First-principles data

We ran r2SCAN meta-GGA on KNa₂BN₂ (space group I4/mmm) and found that its bulk modulus is 48 GPa.

We ran the Bethe-Salpeter equation (on r²SCAN's bands) on CsSbH (space group C2/m) and found that its binding energy of the lowest singlet exciton by the Bethe-Salpeter equation is 0.923 eV, its height of the first bright exciton above the lowest singlet is 588 meV, its separation of the lowest singlet from the first that isn't dark is 0.000 meV and its height of the lowest singlet exciton above the lowest triplet is 374.7 meV.

We ran r²SCAN+rVV10 on BaCa₂Sb₂ (space group P3̄m1) and found that its vibrational free energy (50 K) is 21 meV/atom, its vibrational free energy (100 K) is 14 meV/atom, its vibrational free energy (200 K) is -13 meV/atom, its vibrational free energy (298 K) is -51 meV/atom, its vibrational free energy (600 K) is -214 meV/atom and its vibrational free energy (1000 K) is -489 meV/atom.

When ordered BaSrZn₀.₅Cd₀.₅ (space group Amm2) is calculated with HSE06 hybrid DFT, the energy of formation is -0.17 eV per atom.